Computed values

formula & symmetry & functional & result & measured \\
\hline
Fe$_{4}$AuAl$_{5}$ & P4/mmm, No. 123 & r²SCAN & elastic modulus c$_{11}$ 183 GPa; elastic modulus c$_{12}$ 83.6 GPa; elastic modulus c$_{13}$ 93.1 GPa; elastic modulus c$_{33}$ 212 GPa; elastic modulus c$_{44}$ 98.4 GPa; elastic modulus c$_{66}$ 130 GPa & - \\
Nb$_{2}$CoNi$_{2}$Si$_{4}$ & P3m1, No. 156 & HSE & enthalpy of formation -0.16 eV/atom & - \\
orthorhombic SrSnO$_{3}$ & Pnma, No. 62 & HSE & theoretical E$_{gap}$ 3.60 eV & band gap 4.27 eV (orthorhombic perovskite, indirect) \\
CaAg$_{2}$SnS$_{4}$ & I$\bar{4}$2m, No. 121 & r2SCAN+rVV10 and r2SCAN & electron Fröhlich parameter α$_{e}$ 0.597; polaronic binding energy of a conduction electron 21 meV; m*$_{pol}$ (electron) 0.29 m_0; hole–LO-phonon Fröhlich coupling α$_{h}$ 1.08; E$_{b}$ (hole polaron) 38 meV; m$_{pol}$ (holes) 0.98 m_0 & - \\
AuAs$_{2}$ & C2/c, No. 15 & r²SCAN & perceptual lightness L* 74; a* -1; CIE 1976 b* coordinate -2; C* 2 & - \\
TlSr2CoO5 & Cmc21 & r2SCAN+U & hole effective mass along the b axis 2.1 m_0; effective mass of holes in the a direction 19 m_0; effective hole mass along the crystallographic c axis 24 m_0 & - \\
BaPtZn$_{2}$Ge & I4mm, No. 107 & r²SCAN & avg. Bader charge (Ba) 1.29 e; avg. Bader charge (Pt) -1.19 e; avg. Bader charge (Zn) 0.24 e; avg. Bader charge (Ge) -0.59 e & - \\
La4GaSnO & Cmcm & r²SCAN & enthalpy of formation -1.36 eV/atom & - \\